Within r2SCAN+rVV10, rhombohedral Bi2SrO4 (space group R-3m) is found to have an E above hull of 72 meV per atom, an atomisation energy per atom of 4.47 eV/atom, a ρ of 7.08 g/cm³ and a formation energy per atom including spin-orbit coupling of -1.727 eV/atom. Measurements on Bi2SrO4 (C2/m) find a density of 7.392 g/cm³ (from XRD lattice parameters).
tetragonal CoKO2 (space group P4/nmm) was studied in r2SCAN+U, where its E above hull equals 0.0 meV per atom and its ρ equals 3.78 g/cm³. In experiments on CoKO2 (P4/nmm), the density is 3.65 g/cm³ (tetragonal, powder, directly measured, not X-ray density).
Within r2SCAN+rVV10, Ag2CdSBr2 (space group Cmc21) is found to have an E above hull of 82 meV per atom, an atomisation energy per atom of 2.78 eV/atom and a ρ of 5.65 g/cm³.
rhombohedral ZnCePO (space group R-3m) was studied in DFT-r2SCAN, where its E above hull equals 0.0 meV per atom, its atomisation energy per atom equals 4.96 eV/atom and its ρ equals 5.84 g/cm³.
Within DFT-r2SCAN, B (space group Pnnm) is found to have an E above hull of 29 meV per atom, an atomisation energy per atom of 6.16 eV/atom and a ρ of 2.57 g/cm³. In the lab, it shows a density of 2.52 g/cm³ (γ (orthorhombic)). In the lab, B (rhombohedral, R-3m) shows a cohesive energy of 5.81 eV per atom.
rhombohedral Sn2AgLiBr6 (space group R3) was studied in r2SCAN+rVV10, where its E above hull equals 36 meV per atom, its atomisation energy per atom equals 2.96 eV/atom, its ρ equals 4.60 g/cm³ and its formation energy per atom including spin-orbit coupling equals -0.889 eV/atom.
Within r2SCAN+rVV10, rhombohedral ThEr3Na3Te8 (space group R-3m) (remark: 4f levels left out) is found to have an E above hull of 19 meV per atom, a ρ of 6.18 g/cm³ and a formation energy per atom including spin-orbit coupling of -1.489 eV/atom.
Within r2SCAN+U, rhombohedral CrGa3Cd2O8 (space group R-3m) is found to have an E above hull of 0.0 meV per atom and a ρ of 6.37 g/cm³.
Within r2SCAN+U, trigonal Na2NiSe2O6 (space group P-3) is found to have an E above hull of 59 meV per atom and a ρ of 4.05 g/cm³.
trigonal Mn2AtCl3 (space group P-3m1) was studied in r2SCAN+U+rVV10, where its E above hull equals 0.0 meV per atom, its ρ equals 4.34 g/cm³ and its formation energy per atom including spin-orbit coupling equals -1.317 eV/atom.
tetragonal ZnCl2 (space group I-42d) was studied in r2SCAN+rVV10, where its E above hull equals 0.0 meV per atom, its atomisation energy per atom equals 2.86 eV/atom and its ρ equals 3.14 g/cm³. When ZnCl2 (I-42d) is measured, the density is 2.91 g/cm³ (α). When ZnCl2 (phase not stated) is measured, the cohesive energy is 188.6 kcal/mol.
Within r2SCAN+rVV10, K2CeMgSe4 (space group P2/m) is found to have an E above hull of 22 meV per atom, an atomisation energy per atom of 4.00 eV/atom and a ρ of 4.16 g/cm³.
monoclinic Pb3Ra2O8 (space group C2/m) was studied in DFT-r2SCAN, where its E above hull equals 9 meV per atom, its atomisation energy per atom equals 4.26 eV/atom, its ρ equals 8.32 g/cm³ and its formation energy per atom including spin-orbit coupling equals -1.580 eV/atom.
Tl4Y3InS8 (space group R-3m) was studied in r2SCAN+rVV10, where its E above hull equals 24 meV per atom, its atomisation energy per atom equals 4.56 eV/atom, its ρ equals 5.96 g/cm³ and its formation energy per atom including spin-orbit coupling equals -1.418 eV/atom.
Within DFT-r2SCAN, monoclinic PuZnBaO5 (space group C2/c) is found to have an E above hull of 97 meV per atom, an atomisation energy per atom of 5.20 eV/atom, a ρ of 6.77 g/cm³ and a formation energy per atom including spin-orbit coupling of -2.644 eV/atom.
monoclinic Cu2Li2TeO6 (space group C2/m) was studied in DFT-r2SCAN, where its E above hull equals 16 meV per atom, its atomisation energy per atom equals 4.08 eV/atom, its ρ equals 5.14 g/cm³ and its formation energy per atom including spin-orbit coupling equals -1.327 eV/atom.